With r2SCAN, we obtain for ScGeSe in P4/nmm an energy of formation of -1.17 eV per atom. With r2SCAN, we obtain for CsLiThO3 in Cmcm an energy of formation of -2.88 eV per atom. With r2SCAN0, we obtain for CuSe3Br in Pmna an energy of formation of -0.27 eV per atom. With r2SCAN+rVV10, we obtain for NaAg2ThCl8 in P2/m an energy of formation of -1.63 eV per atom. Calculations on MgBi2HfO6 in R3 with r2SCAN+D3(BJ)-ATM yield an energy of formation of -2.37 eV per atom. With r2SCAN, we obtain for CaCu4Zn in F-43m an energy of formation of -0.10 eV per atom. Calculations on NiGeWO6 in P1 with r2SCAN+U yield an energy of formation of -1.80 eV per atom. With r2SCAN, we obtain for Mg2AgAu4Sn in R-3m an energy of formation of -0.32 eV per atom.